- Rb2CaCdF6 in No. 127: r2SCAN meta-GGA elastic shear modulus 22 GPa, Young's modulus 59 GPa
- BaLuFe4O7 in P21: r2SCAN+U elastic shear modulus 39.3 GPa, Young's modulus 106 GPa, transverse contraction ratio 0.35, ρ 6.06 g/cc, B 119 GPa, universal anisotropic index 0.33
- Al2(CN2)3 in No. 167: r2SCAN meta-GGA elastic shear modulus 58 GPa, Young's modulus 149 GPa
- Sr4Al6O12Te in No. 217: r2SCAN meta-GGA elastic shear modulus 39 GPa, Young's modulus 101 GPa
- LaMoN3 in C2/c: r2SCAN meta-GGA elastic shear modulus 38.1 GPa, Young's modulus 100 GPa, transverse contraction ratio 0.32, ρ 5.63 g/cc, B 83.0 GPa, universal anisotropic index 1.7
- Li6Ho(BO3)3 in No. 14: r2SCAN meta-GGA elastic shear modulus 44.5 GPa, Young's modulus 114 GPa, transverse contraction ratio 0.28, ρ 3.43 g/cc, B 85.5 GPa, universal anisotropic index 0.34
- ScMgCu in No. 189: r2SCAN meta-GGA elastic shear modulus 25.3 GPa, Young's modulus 68.0 GPa, transverse contraction ratio 0.34, ρ 3.95 g/cc, B 72.8 GPa, universal anisotropic index 2.4
- nitrosonium hexafluoroarsenate in No. 146: r2SCAN+rVV10 elastic shear modulus 6 GPa, Young's modulus 15 GPa
- Nb6NiRu in No. 200: r2SCAN meta-GGA elastic shear modulus 82.7 GPa, Young's modulus 219 GPa, transverse contraction ratio 0.32, ρ 8.93 g/cc, B 205 GPa, universal anisotropic index 0.64
- Ba7Ti(BO3)6 in No. 148: r2SCAN meta-GGA elastic shear modulus 30.4 GPa, Young's modulus 79.4 GPa, transverse contraction ratio 0.31, ρ 4.80 g/cc, B 66.3 GPa, universal anisotropic index 0.11
- YNb2O6 in No. 12: r2SCAN meta-GGA elastic shear modulus 57.5 GPa, Young's modulus 151 GPa, transverse contraction ratio 0.31, ρ 5.03 g/cc, B 132 GPa, universal anisotropic index 0.92
- Na2PtH6 in No. 225: r2SCAN meta-GGA elastic shear modulus 18.0 GPa, Young's modulus 43.8 GPa, transverse contraction ratio 0.22, ρ 4.28 g/cc, B 25.9 GPa, universal anisotropic index 0.04
- Hf3Fe8Ge in No. 160: r2SCAN meta-GGA elastic shear modulus 78.5 GPa, Young's modulus 202 GPa, transverse contraction ratio 0.29, ρ 10.4 g/cc, B 158 GPa, universal anisotropic index 0.19
- Cs3LaAc2S6 in No. 12: r2SCAN+rVV10 elastic shear modulus 21.3 GPa, Young's modulus 54.1 GPa, transverse contraction ratio 0.27, ρ 4.84 g/cc, B 39.4 GPa, universal anisotropic index 0.64
- ZrCuAgZn in No. 216: r2SCAN meta-GGA elastic shear modulus 49.7 GPa, Young's modulus 132 GPa, transverse contraction ratio 0.33, ρ 8.55 g/cc, B 127 GPa, universal anisotropic index 1.4
- Pt8Sn in No. 139: r2SCAN meta-GGA elastic shear modulus 57.3 GPa, Young's modulus 160 GPa, transverse contraction ratio 0.39, ρ 19.7 g/cc, B 252 GPa, universal anisotropic index 0.47
- Ca2Pd2Si in Immm: r2SCAN meta-GGA elastic shear modulus 34.2 GPa, Young's modulus 89.2 GPa, transverse contraction ratio 0.30, ρ 5.15 g/cc, B 73.6 GPa, universal anisotropic index 0.84
- SrVSiO5 in No. 15: r2SCAN+U elastic shear modulus 65.5 GPa, Young's modulus 171 GPa, transverse contraction ratio 0.30, ρ 4.31 g/cc, B 142 GPa, universal anisotropic index 2.3
- Ti4ZnAlO2 in No. 187: r2SCAN meta-GGA elastic shear modulus 97.8 GPa, Young's modulus 244 GPa, transverse contraction ratio 0.25, ρ 5.11 g/cc, B 161 GPa, universal anisotropic index 0.12
- Ba5(AsO4)3S in No. 11: r2SCAN meta-GGA elastic shear modulus 26.6 GPa, Young's modulus 69.5 GPa, transverse contraction ratio 0.31, ρ 4.99 g/cc, B 58.4 GPa, universal anisotropic index 0.13
- BaIn2CrF8 in No. 2: r2SCAN+U elastic shear modulus 16.1 GPa, Young's modulus 42.7 GPa, transverse contraction ratio 0.33, ρ 4.88 g/cc, B 33.7 GPa, universal anisotropic index 5.6
- KP in P212121: r2SCAN+rVV10 elastic shear modulus 12 GPa, Young's modulus 30 GPa
- Ti2B3 in No. 63: r2SCAN meta-GGA elastic shear modulus 236 GPa, Young's modulus 534 GPa, transverse contraction ratio 0.13, ρ 4.56 g/cc, B 239 GPa, universal anisotropic index 0.12
- Ba2VSi2O8 in No. 100: r2SCAN meta-GGA elastic shear modulus 44 GPa, Young's modulus 114 GPa